First-principles data

When tetragonal VRh$_4$CuGa$_2$ (P4/mmm) is calculated with r²SCAN, the average vanadium spin moment with its induced spin polarisation included is 1.41 μB.
We ran r2SCAN+rVV10 on triclinic Co(C$_4$H$_6$N$_8$)(N$_3$)$_2$ (P$\bar{1}$) and found that its average cobalt spin moment with its induced spin polarisation included is 3 μB.
When Na2RuTeO6 (R3) is calculated with r²SCAN, the average ruthenium spin moment with its induced spin polarisation included is 2 μB.
We ran r2SCAN+U on hexagonal thallium cobalt trichloride (P6$_3$/mmc) and found that its average cobalt spin moment with its induced spin polarisation included is 3 μB.
We ran r²SCAN on Y2NiCoO6 (R-3) and found that its average nickel spin moment with its induced spin polarisation included is 1.73 μB and its average cobalt spin moment with its induced spin polarisation included is 1.26 μB.
We ran r2SCAN+U on triclinic ZnIn$_2$VO$_6$ (P1) and found that its average vanadium spin moment with its induced spin polarisation included is 1 μB.
When monoclinic Li$_3$MnRuO$_6$ (C2) is calculated with r2SCAN+U, the average manganese spin moment with its induced spin polarisation included is 3 μB and the average ruthenium spin moment with its induced spin polarisation included is 3 μB.
When cubic Ti$_6$PdZn (Pm$\bar{3}$) is calculated with r²SCAN (remark: With all its spins parallel, the crystal lies 6.2 meV per spin above this order in r2SCAN, which is far more than in the model. So its spins don't follow the model, and none of these values can be relied on), the average titanium spin moment with its induced spin polarisation included is 0.57 μB.
When orthorhombic KNa$_2$FeO$_3$ (Pnma) is calculated with r²SCAN, the average iron spin moment with its induced spin polarisation included is 4.76 μB.
We ran r²SCAN on trigonal SrPaMoO$_6$ (P$\bar{3}$1c) and found that its average molybdenum spin moment with its induced spin polarisation included is 1 μB.
When triclinic C$_6$H$_{20}$CuNiO$_{16}$ (P$\bar{1}$) is calculated with r2SCAN+U+rVV10, the average copper spin moment with its induced spin polarisation included is 1 μB and the average nickel spin moment with its induced spin polarisation included is 2 μB.
When trigonal Ba$_3$CoSb$_2$O$_9$ (P$\bar{3}$m1) is calculated with r2SCAN+U, the average cobalt spin moment with its induced spin polarisation included is 3 μB.
We ran r²SCAN on monoclinic MnSc$_3$O$_7$ (P2$_1$) and found that its average manganese spin moment with its induced spin polarisation included is 1.83 μB.
We ran r²SCAN on cubic NiAlCr$_4$S$_8$ (F$\bar{4}$3m) and found that its average nickel spin moment with its induced spin polarisation included is 0.99 μB and its average chromium spin moment with its induced spin polarisation included is 2.94 μB.
We ran r2SCAN+U on double perovskite Ca$_2$FeOsO$_6$ and found that its average iron spin moment with its induced spin polarisation included is 5 μB and its average osmium spin moment with its induced spin polarisation included is 3 μB.
When monoclinic FeAl$_2$I$_8$ (C2/m) is calculated with r2SCAN+U+rVV10, the average iron spin moment with its induced spin polarisation included is 4 μB.
When tetragonal MoMnGa (I4mm) is calculated with r²SCAN, the average manganese spin moment with its induced spin polarisation included is 1.97 μB.
When trigonal VCrAlC (P$\bar{3}$m1) is calculated with r²SCAN (remark: With all its spins parallel, the crystal lies 120 meV per spin above this order in r2SCAN, which is far more than in the model. So its spins don't follow the model, and none of these values can be relied on), the average vanadium spin moment with its induced spin polarisation included is 0.33 μB and the average chromium spin moment with its induced spin polarisation included is 1.39 μB.
When monoclinic Na$_2$MnS$_3$ (C2/m) is calculated with r²SCAN, the average manganese spin moment with its induced spin polarisation included is 3 μB.